DFT results

formula	space group	case	functional	result	experimental value
BaSrGa4O8	No. 162	-	DFT-HSE06	calculated minimum direct energy gap 4.60 eV; calculated E_g (with SOC) 4.59 eV	-
LiTlAgCl5	No. 15	-	r²SCAN+rVV10	calculated minimum direct energy gap 1.33 eV; calculated E_g (with SOC) 1.33 eV	-
Li2SrNpF8	No. 5	-	r²SCAN+U	calculated minimum direct energy gap 2.53 eV; calculated E_g (with SOC) 2.36 eV	-
Rb2K2OAt2	No. 139	-	DFT-HSE06	calculated minimum direct energy gap 2.02 eV; calculated E_g (with SOC) 1.99 eV; calculated lowest direct bandgap including spin-orbit interaction 1.99 eV	-
In3AlO6	R-3	-	DFT-r2SCAN	calculated minimum direct energy gap 2.51 eV	-
FeMo3S4	No. 2	-	DFT-HSE06	calculated minimum direct energy gap 1.29 eV; calculated E_g (with SOC) 1.23 eV	-
Sr3Ga2P4	C2/c	-	DFT-HSE06	calculated minimum direct energy gap 1.87 eV; calculated E_g (with SOC) 1.78 eV	-
C11H11F3N2O3S	P-1	-	DFT-HSE06	calculated minimum direct energy gap 4.80 eV; calculated E_g (with SOC) 4.78 eV	-
K3Ta2AsS11	No. 9	geometry: r2SCAN	r²SCAN0	calculated minimum direct energy gap 3.73 eV	optical gap 2.21 eV (powder, electronic absorption spectroscopy)
C22H30N12NiO8	No. 2	-	DFT-HSE06	calculated minimum direct energy gap 4.15 eV	-
KClF6	R-3	-	DFT-HSE06	calculated minimum direct energy gap 4.52 eV; calculated E_g (with SOC) 4.48 eV	-
Na3CeTi2Se6	No. 12	-	DFT-HSE06	calculated minimum direct energy gap 1.80 eV	-
HfW2O8 (hafnium tungstate)	No. 15	-	r²SCANh	calculated minimum direct energy gap 4.61 eV; calculated E_g (with SOC) 4.49 eV; ρ_calc 7.84 g/cc; energy relative to competing phases 25 meV per atom	-
Sr3LaMn2W2O12	No. 1	-	DFT-HSE06	calculated minimum direct energy gap 1.34 eV	-
C7H9Cl3GaN	No. 2	-	DFT-HSE06	calculated minimum direct energy gap 4.78 eV; calculated E_g (with SOC) 4.78 eV	-
RbLaGeSe4	P21	-	DFT-HSE06	calculated minimum direct energy gap 2.63 eV; calculated E_g (with SOC) 2.47 eV	-
15R-zinc sulfide	No. 160	-	DFT-r2SCAN	calculated minimum direct energy gap 2.76 eV	ZnS (zincblende, F-43m): band gap 3.54 eV (300 K, direct)
Na2ZnInF8	No. 10	-	DFT-HSE06	calculated minimum direct energy gap 1.84 eV	-
K2PdF6 (potassium hexafluoropalladate(IV))	No. 164	-	GW (G0W0 from r²SCAN)	calculated minimum direct energy gap 6.26 eV; quasiparticle renormalization factor Z at the VBM 0.77; Z_CBM 0.79; calculated E_g (with SOC) 6.22 eV; calculated lowest direct bandgap including spin-orbit interaction 6.24 eV	-
Bi2MgIrO6	P21/c	-	DFT-HSE06	calculated minimum direct energy gap 1.08 eV	-
Sr2InRuO6	No. 12	-	DFT-r2SCAN	calculated minimum direct energy gap 1.44 eV	-
C22H26CuF6N6O2Si	No. 2	-	DFT-HSE06	calculated minimum direct energy gap 3.38 eV	-
CsPbYO3	No. 11	-	DFT-HSE06	calculated minimum direct energy gap 3.73 eV; calculated E_g (with SOC) 3.64 eV; calculated lowest direct bandgap including spin-orbit interaction 3.64 eV	-
K2NaIrO4	I-4	-	DFT-r2SCAN	calculated minimum direct energy gap 0.20 eV	-